First-principles data

## VWC2 (P63/mmc)
DFT (PBE) results
cell volume: 157.4 Å³
number of formula units Z: 4

## Cu3Au-type InPt3
DFT (PBE) results
cell volume: 66.27 Å³
number of formula units Z: 1

## Cu4HfZrSe6 (copper hafnium zirconium selenide) (Pm)
rev-vdW-DF2 results
cell volume: 257.1 Å³
number of formula units Z: 1

## LiCu3Mn5O12 (lithium copper manganese oxide) (I212121)
r²SCAN+U results
cell volume (84 atoms): 856.0 Å³

## FePd14Pt intermetallic (Amm2)
r2SCAN meta-GGA results
cell volume (32 atoms): 475.5 Å³

## Hg3Li intermetallic (P63/mmc)
PET-OMAD-S (machine-learned potential) results
cell volume (Z = 2): 160.0 Å³
volume per atom: 20.00 Å³

## GeO4Zr (Cmmm)
PBE+U results
cell volume (12 atoms): 139.8 Å³

## Sc2InGa3N6 (scandium indium gallium nitride) (Cm)
MACE-MPA-0 (machine-learned potential) results
cell volume (24 atoms): 276.8 Å³